First-principles data

- bilayer of TaTe4I: r2SCAN+rVV10 out-of-plane interlayer force constant per unit area 40.2 GPa/nm, ks 10.4 GPa/nm, vdW gap between facing atomic planes 2.348 Å